Calculated properties

[r2SCAN+rVV10] Nb4PS9 (P3m1, trigonal): density = 3.12 g/cm^3, signed distance to the hull of all other phases (positive above) = 140 meV/atom, cohesive energy (E_coh) = 5.10 eV/atom, DOS at EF = 0.33 per eV per atom
[r2SCAN+rVV10] amorphous Sn73W16In11 oxide (remark: a learned potential made the glass): density = 6.642 g/cm^3, elastic modulus = 119.841 GPa, mean number of nearest neighbours around a cation = 5.826, average bond length = 2.048 Å, formation energy per atom = -1.835 eV/atom
[r²SCAN] SrGa2As2O7 (R32, rhombohedral): density = 4.18 g/cm^3, signed distance to the hull of all other phases (positive above) = 10 meV/atom, cohesive energy (E_coh) = 4.77 eV/atom
[r2SCAN+U+rVV10] Ta2VO7 (Pnna, orthorhombic): density = 7.76 g/cm^3, signed distance to the hull of all other phases (positive above) = 47 meV/atom
[r2SCAN+rVV10] ordered Cd0.75Zn0.25O (R32, rhombohedral): density = 5.32 g/cm^3, signed distance to the hull of all other phases (positive above) = 212 meV/atom, cohesive energy (E_coh) = 3.32 eV/atom
[r2SCAN+rVV10] amorphous germanium-arsenic-selenium (35 at.% Ge, 28 at.% As and 37 at.% Se) (remark: a learned potential made the glass): density = 4.755 g/cm^3, elastic modulus = 29.198 GPa, average CN = 2.997, average bond length = 2.457 Å, formation energy per atom = -0.054 eV/atom
[GGA-PBEsol] MgGe (P4/mmm, tetragonal): density = 4.30 g/cm^3, signed distance to the hull of all other phases (positive above) = 97 meV/atom, DOS at EF = 0.37 per eV per atom
[r²SCAN] Ta2Nb2AsSb3 (Pmm2, orthorhombic): density = 10.09 g/cm^3, average nearest-neighbor distance = 2.731 Å, cell parameter a = 3.617 Å, b lattice parameter = 3.657 Å, c = 12.29 Å, average Sb-site bond length (6 nearest neighbors) = 2.786 Å